First-principles data

Within r²SCAN with HSE06 band edges, interstitial O in MgZnO2 (R-3m) (in the growth that favours it most) (remark: further charges may be stable) is found to have a charge-state 0 formation energy (E$_{F}$ at the VB maximum) of 3.38 eV, a charge-state -1 formation energy (E$_{F}$ at the VB maximum) of 7.40 eV and a charge-state -2 formation energy (E$_{F}$ at the VB maximum) of 11.03 eV.
Within r²SCAN with HSE06 band edges, N on O's site in YScO2Se (P21/m) (site 2e at 0.97 0.25 0.1, in the growth that favours it most) (remark: further charges may be stable) is found to have a charge-state +1 formation energy (E$_{F}$ at the VB maximum) of 1.52 eV and a charge-state -1 formation energy (E$_{F}$ at the VB maximum) of 2.38 eV.
P incorporated on the Si sublattice (P$_\text{Si}$) in stannite-type Cu$_{2}$ZnSiTe$_{4}$ (under the most favorable growth conditions for the defect) was studied in r²SCAN+rVV10 with HSE06 band edges, where its charge-state +1 formation energy (E$_{F}$ at the VB maximum) equals 1.38 eV, its charge-state 0 formation energy (E$_{F}$ at the VB maximum) equals 1.77 eV and its charge-state -1 formation energy (E$_{F}$ at the VB maximum) equals 2.58 eV.
H at an interstitial site (H$_\text{i}$) in Sn$_{3}$O$_{4}$ (P2$_{1}$/c) (under the most favorable growth conditions for the defect) was studied in r²SCAN+rVV10 with HSE06 band edges, where its charge-state +1 formation energy (E$_{F}$ at the VB maximum) equals -0.33 eV and its charge-state -1 formation energy (E$_{F}$ at the VB maximum) equals 3.69 eV.